{"formula": "rhombohedral manganese phosphorus triselenide", "sg": "R-3, No. 148", "xc": "HSEsol", "cell volume (hexagonal axes) [Å³]": 717.9, "number of atoms in the cell": 30}
{"formula": "orthorhombic PZT 50/50", "sg": "Pmm2, No. 25", "xc": "RPBE", "remark": "doubtful: it relaxed to a cell whose proportions differ from the given one's by over 8%", "cell volume [Å³]": 154.6, "number of atoms in the cell": 10}
{"formula": "CdHg2MgTe4", "sg": "I-4", "xc": "SG4", "cell volume [Å³]": 546.1, "number of formula units Z": 2}
{"formula": "tetragonal NbV5W4", "sg": "P4/mmm, No. 123", "xc": "r2SCAN meta-GGA", "cell volume (Z = 1) [Å³]": 146.6, "volume per atom [Å³]": 14.66}